Computed values

[r2SCAN+U and HSE06] monoclinic Ti2VO2(PO4)2 [#14]: max. polar LO freq. = 1230 1/cm
[r2SCAN meta-GGA] Ca3MoN4 [Pmn21]: max. polar LO freq. = 861 1/cm
[r2SCAN meta-GGA] Mg3TeO6 [R3]: max. polar LO freq. = 771 1/cm
[r2SCAN meta-GGA] ZnGeAsP [Cc]: max. polar LO freq. = 385 1/cm
[r2SCAN and HSE06] Ba2MnSe2F2 [P-4m2]: max. polar LO freq. = 355 1/cm
[r2SCAN meta-GGA] rhombohedral TlInS2 [#166]: max. polar LO freq. = 285 1/cm
[r2SCAN+U and HSE06] Ba3Fe2TeO9 [P63mc]: max. polar LO freq. = 742 1/cm
[r2SCAN meta-GGA] cubic Y3Ga5O12 [#230]: max. polar LO freq. = 717 1/cm
[r2SCAN meta-GGA] orthorhombic KGeON [#29]: max. polar LO freq. = 864 1/cm
[r2SCAN and r2SCAN+rVV10] trigonal CaMg2SbAs [#156]: max. polar LO freq. = 286 1/cm
[r2SCAN meta-GGA] orthorhombic NaAg(NO2)2 [#43]: max. polar LO freq. = 1380 1/cm
[r2SCAN meta-GGA] Rh2O3(II)-type In2O3: max. polar LO freq. = 608 1/cm
[r2SCAN meta-GGA] orthorhombic Ag2BiO3 [#34]: max. polar LO freq. = 516 1/cm
[r2SCAN meta-GGA] rhombohedral Ta3Sb(PO4)6 [#146]: max. polar LO freq. = 1250 1/cm
[r2SCAN meta-GGA] weberite-type La3NbO7 [#62]: max. polar LO freq. = 819 1/cm
[r2SCAN meta-GGA] monoclinic AgIrS2 [#11]: max. polar LO freq. = 388 1/cm